First-principles data

Crystal, Symmetry, Method, Hull distance [meV atom⁻¹], Energy of cohesion [eV/atom], D_calc [g/cm3], ΔH_f (incl. SOC) [eV/atom]
C10H6Te2, "P-1, #2", r2SCAN+rVV10, 300, 5.15, 2.82, 0.195